* YNbAsO (P4/nmm), neutral arsenic-site vacancy, 32-atom simulation cell: r2SCAN+rVV10 density of states within about 0.4 eV of the Fermi level 0.366 states/eV per atom
* Na₃OCl(110)/Si(110) heterostructure: r2SCAN+rVV10 with HSE06 band edges valence offset (film less substrate) -0.698 eV, conduction offset (film less substrate) 1.85 eV
* MnMgC₂O₆ (R3̄): PET-OMat-S (machine-learned potential) lowest optical phonon at the zone centre (negative if imaginary) 170.2 cm⁻¹
* Sr₂MgRh₄Sb₃ (P4̄m2): r2SCAN states at the Fermi level 0.64 per eV per atom
* Mo₂ZnC (R3m): r2SCAN elastic constant (C11) 334 GPa, elastic constant (C12) 84.9 GPa, elastic constant (C13) 156 GPa, elastic constant (C33) 294 GPa, elastic constant (C44) 125 GPa, elastic constant (C14) -11.4 GPa
* CsSb(PO₄)₂ (P3̄): r2SCAN electronic permittivity 2.62, ionic permittivity 3.80, refractive index 1.62, birefringence 0.001, reflectance below the gap 0.056, electronic polarisability 15.8 Å³ per formula unit
* orthorhombic lithium aluminum hexafluoride, native aluminum interstitial: HSE06 transition level above valence band (-2/-3) 10.21 eV, transition level below conduction band (-2/-3) 0.49 eV
* Fe₅Co₆Ge (Immm): r2SCAN shear modulus 113 GPa, Young's modulus 285 GPa, Poisson ratio 0.26, density 8.46 g/cm³, hydrostatic bulk modulus 197 GPa, universal anisotropy index 0.47